Tl3B3S10 (P-1) was studied in r²SCAN, where its electron occupation of the 6s subshell per thallium atom equals 1.9, its normalized first moment of the occupied Tl 6s projected density of states about the VBM equals -4.33 eV, its electron occupation of the 6p subshell per thallium atom equals 0.9, its electron occupation of the 2p subshell per boron atom equals 2.3, its electron occupation of the 3p subshell per sulfur atom equals 4.3 and its normalized first moment of the occupied S 3p projected density of states about the VBM equals -3.30 eV.

Ti₂TaAl (Cmcm) was studied in r²SCAN, where its N(EF) with SOC equals 0.65 per eV per atom and its spin-orbit-corrected cohesive energy E_coh equals 5.37 eV atom⁻¹.

Ti₂Co₆C (Fm3̄m) was studied in r²SCAN, where its N(EF) equals 0.26 per eV per atom.

WCd₇Zn₈Si₁₆P₃₂ (I4̄) was studied in r²SCAN, where its K0 equals 89 GPa.

Cs₂SeBr₂Cl₄ (I4/mmm) was studied in HSE06, where its calculated minimum direct band gap equals 3.12 eV and its calculated band-gap energy (incl. SOC) equals 2.68 eV.

NbFeRhIr (I-4m2) was studied in r²SCAN, where its calculated band-gap energy (incl. SOC) equals 0.00 eV.

Ca₂CoO₄ (Immm) was studied in r2SCAN+U, where its bulk modulus B equals 127 GPa.

Within HSE03, Mn5Sn6 (Immm) (remark: not the ground state) is found to have a total magnetic moment per atom of 1.7 μB per atom.

Within BLYP, CrB-type titanium monoboride is found to have a mean density of states in a window of roughly ±0.4 eV centred on EF of 0.621 states/eV per atom.

Within r2SCAN+rVV10, BaBSe3 (C2/m) is found to have a hyperbolic spectral bandwidth Δ(ħω) of 2.17 eV and a mean imaginary part of the interband dielectric function from 800 to 2500 nm of 0.31.

Within r2SCAN+rVV10, TiN(100) grown on ScSe(100) is found to have a work of separation of 1.01 J m-2, a shortest distance across the interface of 2.13 angstrom and a junction contact potential of -0.210 eV.

Within r²SCAN, Ti13S24 (P-1) is found to have a N(EF) of 0.40 per eV per atom.

Within r2SCAN+rVV10, monolayer ZrNCl stacked on monolayer In2Se3-oct is found to have a binding energy per unit area of 11.86 meV Å⁻², a d_int of 3.464 angstrom and an interface dipole Δ of -0.072 eV.

Within r²SCAN, Mg₂C₃ (dimagnesium tricarbide) (C2/m) is found to have a principal EFG component Vzz at the Mg site of 0.78 ×10²¹ V/m², an EFG asymmetry parameter η at the Mg site of 0.45, a magnitude of the Mg quadrupole coupling constant of 3.75 MHz and a highest Mg NQR frequency of 1.09 MHz.

LiTlO₂ (P3m1) was studied in PET-OMAD-S (machine-learned potential), where its elastic tensor component C44 equals 16.43 GPa, its Poisson's ratio (Voigt–Reuss–Hill average) equals 0.355, its longitudinal acoustic velocity (polycrystalline average) equals 4.020 km s⁻¹, its aggregate shear-wave velocity VS equals 1.907 km s⁻¹ and its ΘD (elastic) equals 272.6 K.

Within r²SCAN, Pu2Rh3Al (R-3m) is found to have a total magnetic moment per atom of 0.0 μB per atom.

Within r²SCAN, ScHf₂Pd₃ (P4/mmm) is found to have an absorptive part of the interband relative permittivity at 3 eV of 3.9 and an absorptive part of the interband relative permittivity at 5 eV of 13.

ThPa₄O₁₀ (R3̄m) was studied in HSE06, where its calculated band-gap energy equals 1.2 eV.

Within r2SCAN+rVV10, CsAsTe₂ (P2₁/c) is found to have a dNN(As–Te) of 2.61 angstrom and a dNN(Cs–As) of 3.65 angstrom.

A15 V₃Ge was studied in vdW-DF-cx, where its lattice constant a equals 4.710 angstrom. In the lab, it shows a = 4.783 Å (Cr3Si type).

Within r2SCAN+rVV10 with HSE06 band edges, Pt₃Sn(111) bonded to AlF₃(011̄2) (rhombohedral trifluoride type) is found to have an n-type barrier height of 2.26 eV.

Within WC, V5MnRu4 (P4/mmm) is found to have a mean density of states in a window of roughly ±0.2 eV centred on EF of 1.365 states/eV per atom.

Within r²SCAN, Sc₃Pd₄Ge₄ (Immm) is found to have an average Bader volume per Sc atom of 11.6 Å³, an average Bader volume per Pd atom of 19.2 Å³ and an average Bader volume per Ge atom of 19.2 Å³.

Within r²SCAN, CuHfSnS₄ (Imma) is found to have an unscreened plasma frequency of 2.44 eV, a Fermi-surface rms average of vF of 4.25 ×10⁵ m/s, a product of resistivity and mean free path of 38.5 ×10⁻¹⁶ Ω m², an ωp,min of 1.84 eV, an ωp,max of 3.10 eV and a ρλ product along the best axis of 27.5 ×10⁻¹⁶ Ω m².

Within r2SCAN+rVV10, C₁₄H₁₇ClN₂O₃ (P1̄) is found to have a dNN(H–N) of 1.03 angstrom, a dNN(C–H) of 1.08 angstrom, a dNN(C–O) of 1.22 angstrom, a minimum N–N interatomic distance of 1.29 angstrom, a dNN(C–N) of 1.33 angstrom and a minimum C–C interatomic distance of 1.39 angstrom.

V₃O₇ (trivanadium heptaoxide) (I4/mmm) was studied in r2SCAN+U, where its partial DOS of V 3d states at EF per eV and V atom equals 0.17 and its partial DOS of O 2p states at EF per eV and O atom equals 0.022.

Ba(110) on Hf-ended SrHfO3(010) (orthorhombic perovskite structure) was studied in r2SCAN+rVV10 with HSE06 band edges, where its n-type barrier height equals 0.72 eV.

Within r²SCAN, Pd5SiSb (P4/mmm) is found to have a L* of 78, a CIELAB red-green coordinate a* of 4, a b* of 1 and a C* value in CIELAB color space of 4.

Within r2SCAN + spin-orbit coupling, TlInCl₂ (Amm2) is found to have a spin-orbit-induced spin splitting in the valence band of 15 meV and a spin splitting ΔCB of 350 meV.

Within r2SCAN + spin-orbit coupling, Mg₃Nb₆O₁₁ (P3̄m1) (remark: The undoped crystal's own electrons and holes change the coefficient by 10 μV/K or more up to 10¹⁹ per cm³ at 600 K and up to 10²⁰ at 900 K, and the second set's often at heavier doping and lower temperature too. Those values, of which some even have their sign reversed, hang on the gap, and on giving electrons and holes the same relaxation time. r2SCAN usually makes a gap too narrow. HSE06 gives these bands a gap of 1.20 eV) is found to have a 300 K conductivity-to-relaxation-time ratio (undoped) of 0.00035 ×10¹⁸ per Ω m s, a 600 K conductivity-to-relaxation-time ratio (undoped) of 0.098 ×10¹⁸ per Ω m s and a 900 K conductivity-to-relaxation-time ratio (undoped) of 0.77 ×10¹⁸ per Ω m s.

Ba₂Au₄InAl₃ (P4̄m2) was studied in r²SCAN, where its real part of the dielectric function at 633 nm equals -13 and its imaginary part of the dielectric constant at a wavelength of 633 nm equals 18.

Sc₄PSe₂S (P2/m) was studied in r²SCAN (remark: metallic, and in good metals electrons carry most of the heat), where its K/G equals 1.57, its longitudinal wave velocity equals 6.35 km s⁻¹, its transverse elastic wave velocity vt equals 3.72 km s⁻¹, its average acoustic velocity equals 4.13 km s⁻¹, its T_Debye equals 458 K and its minimum lattice contribution to the thermal conductivity equals 1.1 W/m-K.